{"formula": "ordered Mg0.75Zn0.25S", "sg": "P-43m", "case": "Li at the Mg position (LiMg), in the growth that favours it most", "xc": "r2SCAN with HSE06 band edges", "formation energy with Fermi level in mid gap [eV]": 0.20}
{"formula": "Fe5 Ni3", "sg": "P4/mmm", "case": "double counting: fixed, bands: r2scan, kelvin: 600", "xc": "r2SCAN+DMFT at 600 K with a fixed double counting", "magnetic ions' share of the states at the poorer edge of the gap by DMFT, taken as 0 if there is no gap or a wide band sets it [%]": 0.00}